Q: What does PET-OMAD-S (machine-learned potential) give for YScAuGa (space group P-42m, no. 111)?
A: The unit cell volume is 327.5 Å³ and the number of formula units Z is 4.